DFT results

PBE run on Ga3Al2PAs4 (space group No. 160) finished: volume of the conventional unit cell (hexagonal axes) = 692.5 Å³, number of formula units Z = 3
r²SCAN run on ScZrPS (space group No. 160) finished: volume of the conventional unit cell (hexagonal axes, 12 atoms) = 220.2 Å³